Computed values

[r2SCAN+U] Rh2MnNiO6 (R3, rhombohedral): density = 6.85 g/cm³, energy above competing phases = 6 meV/atom
[r2SCAN] GdAgCs2Cl6 (Fm-3m, cubic): density = 3.95 g/cm³, energy above competing phases = -16 meV/atom, cohesive energy = 3.76 eV/atom